Simulation summary

Task: estimate the DFT (r2SCAN) result for Sc2Rh5SnSi2 in P4/mbm.
Answer: resistivity times mean free path along worst axis 52.8 ×10⁻¹⁶ Ω m²

Task: estimate the DFT (r2SCAN) result for AgIn6Sn3 in P21/m.
Answer: resistivity times mean free path along worst axis 19.0 ×10⁻¹⁶ Ω m²

Q: What does DFT (r2SCAN) give for LaZrCu$_{2}$ in P4/mmm, #123?
A: The resistivity times mean free path along worst axis is 14.0 ×10⁻¹⁶ Ω m² and the spin polarisation of current is -6 %.

Q: What does DFT (r2SCAN) give for Ba$_{2}$PtAgZn in P2$_{1}$/m, #11?
A: The resistivity times mean free path along worst axis is 46.2 ×10⁻¹⁶ Ω m².

Q: What does r2SCAN+rVV10 give for PdGe$_{2}$Te$_{4}$ in R$\bar{3}$m, #166?
A: The resistivity times mean free path along worst axis is 41.7 ×10⁻¹⁶ Ω m².

Task: estimate the DFT (r2SCAN) result for Mg8RuIr2 in Immm.
Answer: resistivity times mean free path along worst axis 31.1 ×10⁻¹⁶ Ω m²

Q: What does r2SCAN+rVV10 give for CaLaSb in I4/mmm, #139?
A: The resistivity times mean free path along worst axis is 217 ×10⁻¹⁶ Ω m².

Task: estimate the r2SCAN+rVV10 result for Ba$_{3}$PAt$_{2}$ in C2/m, #12.
Answer: resistivity times mean free path along worst axis 50.2 ×10⁻¹⁶ Ω m²